| Formula | Space group | Functional | Result |
|---|---|---|---|
| intermetallic CaIrIn | Pnma | r2SCAN | energy above the convex hull 39 meV atom⁻¹; E_coh 4.40 eV per atom; D(EF) 0.45 per eV per atom; bare Sommerfeld coefficient 3.21 mJ/(mol K²); crystallographic density Dx 8.81 g/cm3; heat of formation with spin-orbit effects included -0.505 eV per atom |
| neodymium ruthenium boride (NdRu4B4) | I41/acd | r2SCAN | energy above the convex hull 36 meV atom⁻¹; D(EF) 0.76 per eV per atom; bare Sommerfeld coefficient 16.11 mJ/(mol K²); crystallographic density Dx 9.24 g/cm3 |
| Si6MoWCo4 | I4/mmm | PBEsol+DMFT | γel 21.52 mJ/(mol K²) |
| lithium scandium oxide (LiSc3O4) | Pm-3m | r2SCAN, harmonic | ratio of the frequencies just above and just below the lowest phonon gap in r2SCAN (1 for a gapless spectrum) 1; zero-point energy (ZPE) calculated with r2SCAN 65.3 meV atom⁻¹; r2SCAN vibrational entropy at 298 K 130.4 J/(mol K) |